compound & symmetry & functional & remark & net spin moment [μB/atom] \\
\hline
Rb$_{4}$GeSe$_{4}$ & P4$_{2}$/nmc & PBE & - & 0.0 \\
Mo$_{4}$NbZr & P4/mmm & r2SCAN & - & 0.0 \\
RbSbF$_{6}$ (rubidium hexafluoroantimonate) & R$\bar{3}$ & r2SCAN+rVV10 & - & 0.0 \\
Hf$_{2}$ON$_{2}$ & Pnma & r2SCAN+rVV10 & - & 0.0 \\
VBr$_{2}$ (vanadium dibromide) & Fd$\bar{3}$m & r2SCAN+U & - & 0.0 \\
Dy2CoMnO6 & P21/m & r2SCAN & 4f moments left out & 0.0 \\
Sn$_{2}$TlCsTe$_{6}$ & P3$_{1}$ & r2SCAN & - & 0.0 \\
GaV$_{3}$Nb$_{2}$ & Amm2 & r2SCAN & - & 0.0 \\
GeI & P-3m1 & r2SCAN+rVV10 & - & 0.0 \\
Lu2Y2AgAu3 & P-4m2 & r2SCAN & - & 0.0 \\
CrCs$_{2}$Ge$_{3}$O$_{9}$ & P$\bar{1}$ & r2SCAN & - & 0.1 \\
CdRh$_{2}$Y$_{2}$ & P4/mbm & r2SCAN & - & 0.0 \\
TlSbO3 & P-31c & r2SCAN & - & 0.0 \\
Al$_{2}$K$_{2}$As$_{2}$O$_{7}$ & P$\bar{3}$m1 & r2SCAN+rVV10 & - & 0.0 \\
Sb$_{8}$Te$_{3}$ & R$\bar{3}$m & r2SCAN+rVV10 & - & 0.0 \\
Ir$_{5}$Ce & P6/mmm & PBE & - & 0.0 \\
VP$_{2}$ (vanadium diphosphide) & C2/m & r2SCAN & - & 0.0 \\
ordered Na$_{0.5}$Li$_{0.5}$BO$_{2}$ & P2$_{1}$ & r2SCAN & - & 0.0 \\
marcasite-type sodium hyperoxide & - & HSE06 & - & 0.0 \\
NaAs & P21/c & r2SCAN & - & 0.0 \\
ordered Cs$_{0.5}$Li$_{0.5}$IrSe$_{2}$ & P6$_{3}$/mmc & PBE & - & 0.0 \\
InPdCsF$_{6}$ & F$\bar{4}$3m & r2SCAN & - & 0.0 \\
MgPd2Tl & Fm-3m & r2SCAN & - & 0.0 \\
PtFe$_{7}$N & I$\bar{4}$m2 & r2SCAN & - & 2.3 \\